Computed values

AsBa2 in P21/c, monoclinic by r2SCAN+rVV10 → volume of the conventional unit cell (12 atoms) 511.3 Å³, volume per atom 42.61 Å³
ScCo in Pm-3m by r2SCAN+rVV10 → unit cell volume 30.56 Å³, number of formula units Z 1